When Ag₃HfF₉ in Cc, No. 9 is calculated with HSE06, the max abs(m) in Ag atomic spheres is 0.59 μ_B and the max abs(m) in F atomic spheres is 0.23 μ_B.
When Ac₃Al₂TiO₉ in C2/m, No. 12 is calculated with HSE06, the max abs(m) in Ti atomic spheres is 0.68 μ_B.
We ran HSE06 on TlCuIrBr₆ in C2, No. 5 and found that its max abs(m) in Cu atomic spheres is 0.58 μ_B.
We ran HSE06 on CaW₂O₆ in P1, No. 1 and found that its max abs(m) in W atomic spheres is 0.28 μ_B.
When LiNpO₂(PO₄) in P-1, No. 2 is calculated with HSE06, the max abs(m) in Np atomic spheres is 0.80 μ_B.
We ran HSE06 on K₃VCl₇ in Cm, No. 8 and found that its max abs(m) in V atomic spheres is 0.95 μ_B.
When KCr₂O₄ in P2/m, No. 10 is calculated with HSE06, the max abs(m) in Cr atomic spheres is 2.37 μ_B.
We ran HSE06 on Th₃SnN₃ in C2/m, No. 12 and found that its max abs(m) in Sn atomic spheres is 0.11 μ_B.
When Tutton's salt Rb₂Cr(SO₄)₂·6H₂O is calculated with HSE06, the max abs(m) in Cr atomic spheres is 3.18 μ_B.
When Sr₇CaCo₃Fe₅O₂₄ in Cm, No. 8 is calculated with HSE06, the max abs(m) in Fe atomic spheres is 3.51 μ_B, the max abs(m) in Co atomic spheres is 2.66 μ_B and the max abs(m) in O atomic spheres is 0.21 μ_B.
We ran HSE06 on iron trifluoride in P6/mmm, No. 191 and found that its max abs(m) in Fe atomic spheres is 4.13 μ_B and its max abs(m) in F atomic spheres is 0.16 μ_B. Experiment gives it an ordered moment of 4.07 μB (hexagonal tungsten bronze, for Fe, neutron diffraction).
We ran HSE06 on Rb₂NbBr₅Cl in I4mm, No. 107 and found that its max abs(m) in Nb atomic spheres is 0.63 μ_B.
We ran HSE06 on Tl₂CoCl₄ in P2₁/m, No. 11 and found that its max abs(m) in Co atomic spheres is 2.57 μ_B.
When Rb₂GaTe₃O₁₂ in R-3m, No. 166 is calculated with HSE06, the max abs(m) in O atomic spheres is 0.14 μ_B.
We ran HSE06 on Ca₂CrTiO₆ in P2₁/c, No. 14 and found that its max abs(m) in Cr atomic spheres is 1.67 μ_B.
We ran HSE06 on Ba3CoRu2O9 in P-3m1 and found that its max abs(m) in Co atomic spheres is 2.66 μ_B, its max abs(m) in Ru atomic spheres is 1.56 μ_B and its max abs(m) in O atomic spheres is 0.19 μ_B.
When K₂Cu₃CoF₁₂ in P-1, No. 2 is calculated with HSE06, the max abs(m) in Co atomic spheres is 3.11 μ_B, the max abs(m) in Cu atomic spheres is 1.25 μ_B and the max abs(m) in F atomic spheres is 0.17 μ_B.
When Fe₂V₃Sb(PO₄)₆ in P1, No. 1 is calculated with HSE06, the max abs(m) in Fe atomic spheres is 3.52 μ_B and the max abs(m) in V atomic spheres is 1.53 μ_B.
When PuTiI₄ in C2/m, No. 12 is calculated with HSE06, the max abs(m) in Pu atomic spheres is 5.60 μ_B and the max abs(m) in Ti atomic spheres is 1.74 μ_B.
We ran HSE06 on K6O3F in P21/m and found that its max abs(m) in O atomic spheres is 0.56 μ_B.
We ran HSE06 on FeTiO3 in Cmcm and found that its max abs(m) in Fe atomic spheres is 3.28 μ_B. Experimentally, FeTiO3 (ilmenite, R-3) has an ordered moment of 4 μB (for Fe).
When Rb3Tl3MnCl8 in R-3m is calculated with HSE06, the max abs(m) in Mn atomic spheres is 4.54 μ_B.
We ran HSE06 on LiTi₂O₄ in P2/m, No. 10 and found that its max abs(m) in Ti atomic spheres is 0.60 μ_B.
When Ba2LaCu3O6 in P4/mmm is calculated with HSE06, the max abs(m) in Cu atomic spheres is 0.68 μ_B.